Calculated properties

Fr6Te2SeS (P3)
functional: hybrid DFT (HSE06)
unit cell volume: 506.1 Å³
number of atoms in the cell: 10
volume per atom: 50.61 Å³

Cd5SeTe4 (R3m)
functional: SevenNet-l3i5 (machine-learned potential)
cell volume V (hexagonal axes, 30 atoms): 1052 Å³
volume per atom: 35.08 Å³

TaWCoTl (I4/mmm)
functional: DFT (r2SCAN)
conventional cell volume (Z = 4): 282.2 Å³

Nd2MoO6 (I41/acd)
functional: r²SCAN+rVV10
unit cell volume: 1014 Å³
number of atoms in the cell: 72

PtPd3 (P-6m2)
functional: SCAN
unit cell volume (4 atoms): 59.09 Å³

FeZnGeO4 (Pnma)
functional: PBE+U
unit cell volume (28 atoms): 332.9 Å³
volume per atom: 11.89 Å³

LuPb2AsO6 (P4/mmm)
functional: DFT (r2SCAN)
volume of the unit cell: 135.1 Å³
number of formula units Z: 1

Cu4Br3Cl (P-43m)
functional: DFT-LDA
cell volume V (8 atoms): 163.7 Å³

Fr2AsOF5 (I4mm)
functional: DFT (r2SCAN)
unit cell volume (Z = 2): 392.9 Å³

CdAlSbTe (Cm)
functional: DFT (PBEsol)
volume of the unit cell: 251.0 Å³
number of formula units Z: 2

TaNb (R-3m)
functional: hybrid DFT (HSE06)
conventional cell volume (hexagonal axes, 18 atoms): 331.3 Å³
volume per atom: 18.40 Å³

KH2I (Pmmn)
functional: HSE06+D3
cell volume (Z = 2): 233.1 Å³